DFT results

CsK2As in Fm-3m by a learned potential, quasi-harmonic to first order, on a structure that the potential relaxed and DFT didn't -> mean linear thermal expansion at 300 K by a learned potential 49.1 10⁻⁶/K, mean Grüneisen parameter at 300 K by a learned potential 1.99, thermal pressure coefficient at 300 K by a learned potential 2.34 MPa/K, thermal expansion along a at 300 K by a learned potential 49.1 10⁻⁶/K, thermal expansion along b at 300 K by a learned potential 49.1 10⁻⁶/K, thermal expansion along c at 300 K by a learned potential 49.1 10⁻⁶/K